Simulation summary

| Crystal | Symmetry | Method | Directionally averaged lattice thermal conductivity κ_L at 300 K [W/m·K] | Basal-plane (⊥ c) lattice thermal conductivity at T = 300 K [W/m·K] | Average lattice thermal conductivity of the isotopically pure crystal at 300 K [W/m·K] |
|---|---|---|---|---|---|
| InNaO2 | R3m | DFT (r2SCAN) | 10.29 | 12.68 | 10.30 |